First-principles data

According to r2SCAN meta-GGA, a (110)-oriented surface of ordered Ba$_{0.75}$Ca$_{0.25}$ (space group #123) (10.1 Å film) has a mean distance to the nearest neighbour of 4.108 Å, a distance between the film's outermost nuclei of 7.251 Å and a shortest distance between two atoms of 3.988 Å.
At the HSE06 hybrid DFT level, a (100)-oriented surface of BaZnO$_{2}$ (space group #62) (14.9 Å film) shows a mean distance to the nearest neighbour of 2.073 Å, a distance between the film's outermost nuclei of 13.88 Å and a shortest distance between two atoms of 1.804 Å.